Calculated properties

TaVS₈ (P422)
functional: DFT-PBE
volume of the unit cell: 182.5 Å³
number of formula units Z: 1

ZrTi₄N₅ (Immm)
functional: DFT-r2SCAN
unit cell volume: 201.9 Å³
number of formula units Z: 2

InGa₂N₃ (Cm)
functional: PET-MAD-S 1.6 (machine-learned potential)
unit cell volume (Z = 4): 304.0 Å³

SrGa₂S₄ (strontium thiogallate) (I422)
functional: DFT-PBEsol
volume of the unit cell: 320.2 Å³
number of formula units Z: 2

Ra₅Ag₂O₉ (I4/mmm)
functional: DFT-r2SCAN
conventional cell volume: 576.6 Å³
number of formula units Z: 2
volume per atom: 18.02 Å³

SnF4 (Fdd2)
functional: r2SCAN+rVV10
volume of the conventional unit cell: 511.2 Å³
number of formula units Z: 8

BaPb2As2 (R-3m)
functional: vdW-DF3-opt2
unit cell volume (hexagonal axes, 15 atoms): 478.5 Å³
volume per atom: 31.90 Å³

HgAu₅Cu₂ (I4/mmm)
functional: MACE-MPA-0 (machine-learned potential)
volume of the unit cell (Z = 2): 274.3 Å³
volume per atom: 17.14 Å³

Zr₂Cu₂GeSiSb₂ (P4̄m2)
functional: WC
volume of the conventional unit cell: 146.3 Å³
number of formula units Z: 1
volume per atom: 18.29 Å³

AgTe₃ (Im3̄m)
functional: r2SCAN+rVV10
unit cell volume: 224.2 Å³
number of formula units Z: 2

LaAsO (Cmcm)
functional: DFT-r2SCAN
cell volume: 243.0 Å³
number of atoms in the cell: 12
volume per atom: 20.25 Å³

NbS2 (P63mc)
functional: r2SCAN+D3(BJ)
volume of the unit cell: 117.1 Å³
number of atoms in the cell: 6
volume per atom: 19.51 Å³

CaF2 (Pnma)
functional: DFT-PBEsol
cell volume (12 atoms): 146.6 Å³
volume per atom: 12.21 Å³

In₂AlP₃ (Cm)
functional: DFT-PBEsol
cell volume: 565.3 Å³
number of atoms in the cell: 24

La₂NiSnO₆ (P2₁/c)
functional: CHGNet 0.3.0 (machine-learned potential)
unit cell volume (20 atoms): 266.0 Å³

In₂GaAlO₆ (R3)
functional: DFT-r2SCAN
volume of the conventional unit cell (hexagonal axes, 30 atoms): 317.7 Å³
volume per atom: 10.59 Å³

AgPbBr₃ (Pm)
functional: HSEsol
cell volume (Z = 1): 180.2 Å³
volume per atom: 36.03 Å³

LaNi₂Sn₂ (P4/nmm)
functional: DFT-r2SCAN
unit cell volume (Z = 2): 203.1 Å³
volume per atom: 20.31 Å³

In₃NPAs (P3m1)
functional: DFT (LDA)
volume of the conventional unit cell: 133.7 Å³
number of formula units Z: 1

Zr4NiGa (P4/mcc)
functional: MS-B86bl
volume of the conventional unit cell (12 atoms): 232.4 Å³

Fe₂CoPd (P4/mmm)
functional: DFT (LDA)
unit cell volume (Z = 1): 46.70 Å³
volume per atom: 11.67 Å³

PdCoSi (Amm2)
functional: PET-OMat-S (machine-learned potential)
unit-cell volume: 235.1 Å³
number of atoms in the cell: 18

TiSi₃C₄ (P3m1)
functional: GFN1-xTB (tight binding)
conventional cell volume (8 atoms): 90.56 Å³

Sr₄Ag₃Al (Pmm2)
functional: DFT-r2SCAN
volume of the unit cell: 257.8 Å³
number of atoms in the cell: 8
volume per atom: 32.23 Å³